Computed values

Q: What does r2SCAN give for PtNb<sub>2</sub>Ti [P4<sub>2</sub>/mmc]?
A: The shortest Nb–Nb distance is 2.56 Å, the shortest Ti–Ti distance is 2.56 Å and the Nb–Pt nearest-neighbor distance is 2.86 Å.